DFT results

With HSEsol, we obtain for MgBe2S3 [Cmc2_1, no. 36] a calculated band gap of 4.88 eV.
With r2SCAN+rVV10 shifted to the HSE06 gap, we obtain for C4H17N2O12P3Zn2 [Pc, no. 7] an E_onset (direct absorption, α = 1/μm) of 7.27 eV, a calculated absorption onset relative to the band gap of 0.61 eV, an E_onset (direct absorption, α = 10/μm) of 7.97 eV, a direct optical absorption coefficient α at λ = 589 nm of 0.00 per μm and a maximum theoretical PV efficiency for a 0.5-micrometer-thick absorber (direct absorption only) of 0.0 %.
Calculations on MnTi2(PO4)3 [R-3c] with r2SCAN+U yield an energy above the hull (EAH) of 1 meV/atom and a calculated density of 3.22 g cm⁻³.
Calculations on SiTe2(10-10) (P-3m1) on top of Cu2CdGeTe4(110) (I-42m) with r2SCAN+rVV10 (remark: this method failed a lab check: work of separation) yield an ideal work of separation of 0.62 J/m^2.
With DFT (r2SCAN), we obtain for ordered Zn0.5Cd0.5S0.25Se0.25Te0.5 [C2, no. 5] (superlattice period 1 + 1) an E_f of -0.67 eV/atom.
With DFT (r2SCAN), we obtain for BaHgGe2O6 [C2/c, no. 15] a V/N of 15.2 Å^3/atom.
With DFT (r2SCAN), we obtain for Nb5Ge3 [I4/mcm, no. 140] a modulus of rigidity of 113 GPa, a modulus of elasticity of 285 GPa, a Poisson ratio (ν) of 0.25, a calculated density of 8.43 g cm⁻³, a bulk modulus −V(∂P/∂V) of 193 GPa and an A_U of 0.04. In the lab, it shows a density of 8.55 g/cm³ (W5Si3 type, X-ray density).
Calculations on chalcopyrite zinc germanium diphosphide (600 K) with DFT (r2SCAN) yield a phonon frequency at which cumulative κ_lat reaches 50% of the total of 58 cm-1 and a phonon frequency at which cumulative κ_lat reaches 90% of the total of 112 cm-1.
Calculations on antisite Hg on the Cd sublattice in HgCd2Te3 [Cmc2_1, no. 36] (Δμ at the growth limit of lowest defect ΔH_f) with r2SCAN+rVV10 with HSE06 band edges yield an E_form at the VBM (q = +2) of 0.97 eV and an E_form at the VBM (q = 0) of 0.01 eV.
With optPBE-vdW, we obtain for HfFeS2 [P-31m, no. 162] (remark: not the ground state) a magnetic moment of 0.56 Bohr magnetons per atom.
Calculations on Mg14NiCoO16 [Pmmm] (at 300 K) with r2SCAN+U yield a lattice contribution to the thermal conductivity of 33 W/m·K, a κ_L (isotopically pure) of 35 W/m·K, a κ_ph with boundary scattering for 100 nm grains of 14 W/m·K, a lattice contribution to the thermal diffusivity of 10 mm²/s, a volumetric heat capacity at constant volume of 3.32 MJ/(m³ K) and a mode-heat-capacity-weighted average anharmonic linewidth as a percentage of frequency of 0.79.
Calculations on CoNi5 [Cmmm, no. 65] with DFT (r2SCAN) yield a lightness (L*) of 86, an a* of 0.00, a b* value of -1 and a CIELAB chroma C* of 1.
With DFT (r2SCAN), we obtain for amorphous Hf0.38Si0.32Y0.3O1.26N0.4 (remark: a learned potential made the glass) an ε(0) of 15.099.
With r2SCAN with spin–orbit coupling, we obtain for holes in the valence band of Zn(IO3)2 (zinc iodate) [P2_1, no. 4] a S (600 K, doping 1e+18 cm⁻³) of 790 uV/K, a S (600 K, doping 1e+19 cm⁻³) of 591 uV/K, a S (600 K, doping 1e+20 cm⁻³) of 393 uV/K and a S (600 K, doping 1e+21 cm⁻³) of 197 uV/K.
With r2SCAN+rVV10, we obtain for Mg2In3Bi4 [C2/m, no. 12] an occupied Bi 6p band center relative to the Fermi level of -2.49 eV.
Calculations on P42/mnm TaO2(100) on Pnma MoO3(100) with r2SCAN+rVV10 (remark: this method failed a lab check: work of separation) yield an ideal work of separation of 2.29 J/m^2.
With r2SCAN+rVV10, we obtain for amorphous C85N6Si9 (density 3.176 g/cm³) (remark: a learned potential made the glass; the glass is under strong stress; this method failed its lab check; its conductivities tend to be low) an Allen-Feldman thermal conductivity at 100 K of 0.435 W/m·K, an Allen-Feldman thermal conductivity at 150 K of 0.813 W/m·K, an Allen-Feldman thermal conductivity at 200 K of 1.19 W/m·K, an Allen-Feldman thermal conductivity at 250 K of 1.53 W/m·K, an Allen-Feldman thermal conductivity at 400 K of 2.25 W/m·K and an Allen-Feldman thermal conductivity at 500 K of 2.54 W/m·K.
With the study of doping limits (r2SCAN, against HSE06's band edges), we obtain for chalcopyrite lithium selenoindate [I-42d, no. 122] an n-type doping limit (E_CBM − E_F) of -0.16 eV, an E_pin(p-type) − E_VBM of 0.54 eV and a larger of the n-type and p-type doping limits of 0.54 eV.
With DFT (r2SCAN), we obtain for HfPd5Si [P4/mmm, no. 123] an EFG V_zz (Hf) of -0.19 ×10²¹ V/m², a quadrupole asymmetry parameter for hafnium of 0.00, a magnitude of the Hf quadrupole coupling constant of 15.5 MHz, a max. NQR freq. (Hf) of 3.33 MHz, an EFG V_zz (Si) of 0.67 ×10²¹ V/m² and a quadrupole asymmetry parameter for silicon of 0.00.
With DFT (r2SCAN), we obtain for Ba3MgSn2 [Ibam, no. 72] an average Bader volume of Ba of 34.8 Å^3, an average Bader volume of Mg of 10.5 Å^3 and an average Bader volume of Sn of 64.0 Å^3.
With r2SCAN with HSE06 band edges, we obtain for the H interstitial in alpha-bismuth tetratitanate a (-1/+1) transition level below the conduction band of 0.23 eV.
With r2SCAN with HSE06 band edges, we obtain for Li on the Sr site in SrBi6O4(PO4)4 [P-1, no. 2] (remark: further charges may be stable) a (-1/0) acceptor level above the valence band of 0.83 eV and a (-1/0) acceptor level below the conduction band of 4.10 eV.
Calculations on ScMo2O7F [P2/c, no. 13] with DFT (r2SCAN) yield an elastic stiffness constant C44 of 62.0 GPa, an elastic stiffness constant C55 of 43.7 GPa, an elastic stiffness constant C66 of 28.1 GPa, an elastic stiffness constant C15 of 1.4 GPa, an elastic stiffness constant C25 of 2.2 GPa and an elastic stiffness constant C35 of -4.2 GPa.
With DFT (r2SCAN), we obtain for K3Ru2O6 [R3, no. 146] a m_e*[001] of 24 m_e.